2H-tin(IV) sulfide (space group P3̄m1, #164), Sb at the Sn position (Sb_Sn), in the growth limit that most favours this defect; r2SCAN+rVV10 with HSE06 band edges; formation energy with Fermi level at valence band top (charge +1) -0.97 eV; formation energy with Fermi level at valence band top (charge 0) 0.47 eV; formation energy with Fermi level at valence band top (charge -1) 2.29 eV